First-principles data

Within r²SCAN+rVV10, I2O18S5 (space group C2/c, monoclinic) is found to have an electron effective mass of 2.20 m0.
Within r²SCAN+D3(BJ), SrSn2N2 (strontium tin nitride) (space group R-3m, rhombohedral) is found to have an electron effective mass of 0.45 m0.
BBaF5 (space group Pmn2_1, orthorhombic) (+0.5% biaxial strain in the (001) plane) was studied in DFT (PBEsol), where its electron effective mass equals 0.57 m0.
Within r²SCAN+rVV10, In2TaBr6 (indium tantalum bromide) (space group P-1, triclinic) is found to have an electron effective mass of 2.60 m0.
AsP5 (space group Cm, monoclinic) was studied in r²SCAN+D3(BJ)-ATM, where its electron effective mass equals 0.28 m0.
Within DFT-LDA, BrClGe (space group C2/m, monoclinic) (remark: doubtful: it relaxed to a cell whose proportions differ from the given one's by over 8%) is found to have an electron effective mass of 0.40 m0.
H3RbTe (space group Pnnm, orthorhombic) was studied in r2SCAN meta-GGA, where its electron effective mass equals 0.31 m0.
Within DFT-LDA, GeHfO8Pb2 (space group Imm2, orthorhombic) (remark: doubtful: the gap is so narrow that the bands may be inverted) is found to have an electron effective mass of 0.17 m0.